## HfTiTe4 (P2/m), In substituting for Hf, 1 in 4
HSE06+D3(BJ) results
substitutional energy: 2.81 eV

## y-YDS, n-type carriers
r2SCAN + spin-orbit coupling results
S at carrier concentration 1e+18 cm⁻³ and T = 600 K: -534 μV/K
S at carrier concentration 1e+19 cm⁻³ and T = 600 K: -338 μV/K
S at carrier concentration 1e+20 cm⁻³ and T = 600 K: -157 μV/K
S at carrier concentration 1e+21 cm⁻³ and T = 600 K: -54 μV/K